- orthorhombic ScK3P2 (space group Ibam, orthorhombic): r²SCAN+rVV10 isochoric heat capacity (50 K) 53.4 J/(mol K), isochoric heat capacity (100 K) 99.6 J/(mol K), isochoric heat capacity (200 K) 132.0 J/(mol K), isochoric heat capacity (298 K) 141.0 J/(mol K), isochoric heat capacity (600 K) 147.6 J/(mol K), isochoric heat capacity (1000 K) 148.8 J/(mol K)
- Hf3PN (space group Cmcm): r2SCAN energy above hull 0.0 meV/atom, cohesive energy 6.92 eV/atom, states at Fermi level 0.26 per eV per atom, unenhanced Sommerfeld coefficient 3.05 mJ/(mol K²), density 12.56 g/cm³, formation energy with spin-orbit coupling -1.470 eV/atom
- trigonal IrRhSrO6 (space group P312, trigonal): r2SCAN isochoric heat capacity (50 K) 31.5 J/(mol K), isochoric heat capacity (100 K) 72.9 J/(mol K), isochoric heat capacity (200 K) 135.9 J/(mol K), isochoric heat capacity (298 K) 171.9 J/(mol K), isochoric heat capacity (600 K) 208.8 J/(mol K), isochoric heat capacity (1000 K) 218.7 J/(mol K)
- rhombohedral Ni2O3 (nickel(III) oxide) (space group R-3m, rhombohedral), under 4.5 GPa pressure: PBEsol+DMFT electronic heat capacity coefficient γ 6.565 mJ/(mol K²)